compound  space group  functional  result
PtNi<sub>2</sub>  P2<sub>1</sub>/m, monoclinic  PBEsol  volume of the unit cell 72.93 Å³; number of formula units Z 2
BaAg<sub>4</sub>  Fmmm, orthorhombic  r2SCAN  volume of the unit cell 498.9 Å³; number of atoms in the cell 20
Ti<sub>2</sub>Ir<sub>6</sub>B  Fm-3m, cubic  r2SCAN  volume of the unit cell 492.8 Å³; number of atoms in the cell 36; volume per atom 13.69 Å³
Pt3SnSb2  Cmcm  r2SCAN  volume of the unit cell (24 atoms) 495.3 Å³
SrCaAu<sub>2</sub>Zn  Imm2, orthorhombic  PBEsol  volume of the unit cell (Z = 2) 237.6 Å³
HfNi<sub>2</sub>Ge  P6<sub>3</sub>/mmc, hexagonal  GAM  volume of the unit cell 113.5 Å³; number of atoms in the cell 8
Tb<sub>2</sub>PtZn  Fm-3m, cubic  r2SCAN  volume of the unit cell 347.4 Å³; number of atoms in the cell 16
Ni<sub>4</sub>ZnAl<sub>3</sub>  P4/mmm, tetragonal  PBEsol  volume of the unit cell (Z = 1) 93.30 Å³; volume per atom 11.66 Å³
AsGaSe2Te  R3m  PBEsol+D3(BJ)  volume of the unit cell (hexagonal axes) 331.1 Å³; number of atoms in the cell 15; volume per atom 22.07 Å³
EuMn<sub>2</sub>P<sub>2</sub>  P-3m1, trigonal  r2SCAN  volume of the unit cell 91.01 Å³; number of atoms in the cell 5
BC8 tin  -  PBEsol  volume of the unit cell (16 atoms) 532.3 Å³; volume per atom 33.27 Å³
LuVO3  Pnma  r2SCAN  volume of the unit cell 217.6 Å³; number of atoms in the cell 20
La2Rh3Hg  R-3m  HSE06  volume of the unit cell (hexagonal axes) 361.8 Å³; number of formula units Z 3
CoNb<sub>8</sub>Mo<sub>3</sub>O<sub>32</sub>  P1, triclinic  r2SCAN  volume of the unit cell (44 atoms) 612.0 Å³
ScH2F  P4/mmm  AM05  volume of the unit cell (Z = 1) 60.78 Å³
V<sub>4</sub>FeW<sub>3</sub>  Im-3m, cubic  r2SCAN  volume of the unit cell (16 atoms) 220.4 Å³